DFT results

Y2VFeO2Se4 (space group C2/m) by GGA-PBEsol (remark: another spin order may be lower) => net moment per formula unit 2.32 μB
NbPdS3 (space group P21/m) by r2SCAN+rVV10 => total magnetic moment 0.00 μB/formula unit
Fe2AlO2(BO3) (space group Pbam) by r2SCAN+U => magnetic moment 4.00 μB per formula unit
ScInSe2 (space group R-3m, no. 166) by HSE06+D3 => magnetic moment per formula unit 0.00 μB
CaGe(BO3)2 (space group R-3) by r²SCAN => total spin moment 0.00 μB per formula unit
PbY2Mn3Te14 (space group P4mm, no. 99) by r2SCAN+rVV10 => total magnetic moment 4.63 μB per formula unit
ZnZr(BO3)2 (space group R-3, no. 148) by r2SCAN+rVV10 => total magnetic moment 0.00 μB/formula unit
Mg2TiH6 (space group P-3m1, no. 164) by r²SCAN => total magnetic moment per formula unit 0.00 μB